Calculated properties

SrSn2Te3 in #164; rev-vdW-DF2; unit cell volume (6 atoms) 210.3 Å³
Ti2TaCd in #225; MS-B86bl; cell volume V (16 atoms) 282.4 Å³
La2YThN4 in #13; r2SCAN; unit cell volume 275.8 Å³; number of atoms in the cell 16; volume per atom 17.24 Å³
In2GaSn in #123; r2SCAN; unit cell volume (Z = 1) 98.68 Å³
Tb4YN3 in #166; r2SCAN; cell volume (hexagonal axes) 472.1 Å³; number of formula units Z 3; volume per atom 19.67 Å³
Rh2P in #62; PET-OMat-S (machine-learned potential); cell volume V 162.1 Å³; number of formula units Z 4; volume per atom 13.50 Å³
NiHg in Pm-3m; r2SCAN; cell volume V 30.10 Å³; number of atoms in the cell 2
BaRuIrAs2 in I-4m2; r2SCAN; cell volume V 215.7 Å³; number of atoms in the cell 10
K2(NO2)Br in #61; r2SCAN+rVV10; conventional cell volume (Z = 8) 1119 Å³
CoRu3Ni2Ga6 in #107; PET-OMat-S (machine-learned potential); cell volume V (24 atoms) 315.4 Å³
Ni3Sb5 in #36; r2SCAN; unit cell volume 646.4 Å³; number of formula units Z 4
SnGe3O8 in #71; rigid-ion Morse (force field); unit-cell volume 240.9 Å³; number of formula units Z 2; volume per atom 10.04 Å³
ZrTa8Nb2 in #12; PBEsol; unit-cell volume (22 atoms) 395.7 Å³
NaTmS2O8 in #11; CHGNet 0.3.0 (machine-learned potential); conventional cell volume (Z = 2) 335.5 Å³; volume per atom 13.98 Å³
Hf2Pd2LiAg in #38; r2SCAN+D3(BJ)-ATM; conventional cell volume 204.2 Å³; number of atoms in the cell 12; volume per atom 17.02 Å³
Mg2MoInO6 in R3; MS1; unit cell volume (hexagonal axes) 336.2 Å³; number of formula units Z 3